Simulation summary

r2SCAN+rVV10 run on Sr3Ga2As4 (C2/c), T = 300 K finished: cutoff frequency for 50% of the phonon heat transport = 37 1/cm, cutoff frequency for 90% of the phonon heat transport = 105 1/cm